First-principles data

When trigonal GaGeAsS (space group P3m1) is calculated with r²SCAN+rVV10 and r²SCAN, the largest longitudinal e is 0.20 C/m², the largest longitudinal d is 2.0 pC/N, the largest shear d is 3.7 pC/N, the size of hydrostatic d is 0.1 pC/N, the largest longitudinal g is 32.3 mV m/N and the largest thickness coupling k2 is 0.4 %.
We ran r²SCAN and HSE06 on La3BeCrS7 (space group P63) and found that its largest longitudinal e is 1.15 C/m², its largest longitudinal d is 20.5 pC/N, its largest shear d is 21.6 pC/N, its size of hydrostatic d is 8.0 pC/N, its largest longitudinal g is 114 mV m/N and its largest thickness coupling k2 is 9.4 %.
We ran r²SCAN and PBEsol+U on orthorhombic Ca$_2$MnAs$_2$ (space group Cmc2$_1$) and found that its largest longitudinal e is 0.51 C/m², its largest longitudinal d is 11.8 pC/N, its largest shear d is 18.3 pC/N, its size of hydrostatic d is 2.9 pC/N, its largest longitudinal g is 79.5 mV m/N and its largest thickness coupling k2 is 2.7 %.
When alpha-TeO2 (space group P41212) is calculated with DFT-r2SCAN, the largest longitudinal e is 0.00 C/m², the largest longitudinal d is 0.0 pC/N, the largest shear d is 9.4 pC/N, the size of hydrostatic d is 0.0 pC/N, the largest longitudinal g is 0.0 mV m/N and the largest thickness coupling k2 is 0.0 %.
We ran r²SCAN+U and HSE06 on monoclinic BaFe$_2$F$_8$ (space group C2) and found that its largest longitudinal e is 0.26 C/m², its largest longitudinal d is 6.1 pC/N, its largest shear d is 16.7 pC/N, its size of hydrostatic d is 1.6 pC/N, its largest longitudinal g is 76.1 mV m/N and its largest thickness coupling k2 is 1.0 %.
We ran DFT-r2SCAN on orthorhombic MgHgS$_2$ (space group Pmc2$_1$) and found that its largest longitudinal e is 0.50 C/m², its largest longitudinal d is 10.7 pC/N, its largest shear d is 22.1 pC/N, its size of hydrostatic d is 1.6 pC/N, its largest longitudinal g is 91.9 mV m/N and its largest thickness coupling k2 is 2.4 %.
We ran DFT-r2SCAN on suolunite (Ca$_2$Si$_2$O$_5$(OH)$_2$·H$_2$O) and found that its largest longitudinal e is 0.82 C/m², its largest longitudinal d is 6.4 pC/N, its largest shear d is 5.0 pC/N, its size of hydrostatic d is 6.2 pC/N, its largest longitudinal g is 94.6 mV m/N and its largest thickness coupling k2 is 7.5 %.
We ran DFT-r2SCAN on Cu2ZnSiSe3S (space group Cm) and found that its largest longitudinal e is 0.09 C/m², its largest longitudinal d is 0.8 pC/N, its largest shear d is 1.3 pC/N, its size of hydrostatic d is 0.8 pC/N, its largest longitudinal g is 8.6 mV m/N and its largest thickness coupling k2 is 0.1 %.
We ran DFT-r2SCAN on MgGeP2 (space group I-42d) and found that its largest longitudinal e is 0.16 C/m², its largest longitudinal d is 1.7 pC/N, its largest shear d is 4.6 pC/N, its size of hydrostatic d is 0.0 pC/N, its largest longitudinal g is 18.0 mV m/N and its largest thickness coupling k2 is 0.2 %.
When tetragonal C$_4$H$_6$FN$_3$Zn (space group I-42d) is calculated with r²SCAN+rVV10 and r²SCAN, the largest longitudinal e is 0.02 C/m², the size of hydrostatic d is 0.0 pC/N, the largest longitudinal g is 107 mV m/N, the largest thickness coupling k2 is 0.0 %, the largest shear thickness coupling k2 is 0.3 % and the largest clamped film e31f is 0.06 C/m².
When monoclinic Cd$_2$Ge$_2$AsP$_3$ (space group C2) is calculated with DFT-r2SCAN, the largest longitudinal e is 0.07 C/m², the largest longitudinal d is 0.7 pC/N, the largest shear d is 2.4 pC/N, the size of hydrostatic d is 0.2 pC/N, the largest longitudinal g is 5.4 mV m/N and the largest thickness coupling k2 is 0.0 %.
When monoclinic TiVO$_4$ (space group Cm) is calculated with r²SCAN+U and HSE06, the largest longitudinal e is 1.36 C/m², the largest longitudinal d is 7.8 pC/N, the largest shear d is 18.7 pC/N, the size of hydrostatic d is 4.6 pC/N, the largest longitudinal g is 33.3 mV m/N and the largest thickness coupling k2 is 1.8 %.